Calculated properties

Within r2SCAN with HSE06 band edges, W-site Nb in WN2 (Fd-3m) is found to have a transition level below conduction band (0/-1) of 1.03 eV.